First-principles data

At the v2-sregTM level, trigonal Hf1 S3 Se5 Sn3 in P3m1, #156 shows an electron effective mass of 0.50 m_e.

At the DFT (LDA) level, La2Pt in I4/mcm (on the lattice of La2Ni) shows a density of states within about 0.2 eV of the Fermi level of 1.008 states/eV per atom.

At the r2SCAN+rVV10 level, rhombohedral K4 S8 U1 Y3 in R-3m, #166 shows a formation energy of -2.09 eV/atom.

According to r2SCAN+U, orthorhombic In2 Mn1 O8 Sb1 in Cmmm, #65 has a bulk modulus of 181 GPa.

According to DFT (r2SCAN), ThNiAl in P-62m has a plasma frequency of 2.67 eV, a rms Fermi velocity of 3.61 ×10⁵ m/s, a resistivity times mean free path of 28.4 ×10⁻¹⁶ Ω m², a lowest plasma frequency of 2.18 eV, a highest plasma frequency of 3.44 eV and a resistivity times mean free path along best axis of 16.0 ×10⁻¹⁶ Ω m².

At the r2SCAN + spin-orbit coupling level, CoRu in Pmma shows an orbital moments (spins along b, Co) of 0.067 μB, an orbital moments (spins along b, Ru) of -0.006 μB and an orbital moments (spins along a, Co) of 0.070 μB.

At the DFT (r2SCAN) level, the (01-12) face of rhombohedral Al2 Mo3 Nb3 in R32, #155 shows a surface energy of 2.63 J/m2.

According to r2SCAN+rVV10, tetragonal K1 Pr1 Te4 in P4/nbm, #125 has an electrons per atom (filled shells, K 3p) of 6.0, a band centre from the valence band top (filled shells, K 3p) of -14.55 eV, an electrons per atom (filled shells, Pr 5d) of 2.0, an electrons per atom (filled shells, Te 5s) of 1.8, a band centre from the valence band top (filled shells, Te 5s) of -11.30 eV and an electrons per atom (filled shells, Te 5p) of 4.4.

According to r2SCAN+rVV10, CsHo2Ag3Te5 in Cmcm (remark: 4f levels left out) has a calculated least direct gap of 1.39 eV, a calculated band gap with spin-orbit coupling of 1.10 eV and a calculated least direct gap with spin-orbit coupling of 1.19 eV.

At the r2SCAN+U level, tetragonal Mn1 O8 Se2 Zn1 in I-4m2, #119 shows a hole mass (in the ab plane) of 7.2 m_e and a hole mass (along c) of 7.0 m_e.

According to r2SCAN+rVV10, monoclinic Ir1 La4 P1 Te2 in P2/m, #10 has a permittivity at 633 nm (ε1) of 13 and a permittivity at 633 nm (ε2) of 3.6.

At the HSE06 + spin-orbit coupling level, Pd2Sb in Cmc21 shows a undoped conductivity over relaxation time (300 K) of 210 ×10¹⁸ per Ω m s, a undoped conductivity over relaxation time (600 K) of 210 ×10¹⁸ per Ω m s and a undoped conductivity over relaxation time (900 K) of 210 ×10¹⁸ per Ω m s.

According to r2SCAN + spin-orbit coupling, Pd4Pt3Ag in C2/m has an orbital moments (spins along b, Ag) of 0.000 μB.

According to DFT (r2SCAN), the (001) face of orthorhombic Pt1 Zr1 in Cmcm, #63 (outermost layer Pt1 Zr1, subsurface Pt1 Zr1) has an outer atoms move out from slab middle (Zr) of -0.12 Å and an outer atoms move out from slab middle (Pt) of -0.09 Å.

According to DFT (r2SCAN), monoclinic Fe1 Zn5 in Cm, #8 has a mean Bader charge (Fe) of 0.08 e and a mean Bader charge (Zn) of -0.02 e.

At the HSE06+D3 level, rhombohedral Pt2 Se3 in R-3m, #166 shows a share of the heat-carrying phonons' scattering that is by four-phonon collisions at 300 K by the Boltzmann equation in HSE06 of 4.3 %, a free path beyond which half of the heat is carried at 300 K by the Boltzmann equation in HSE06 of 67.9 nm and a share of the lattice thermal conductivity in HSE06 at 300 K that is left in grains of 50 nm of 42.3 %.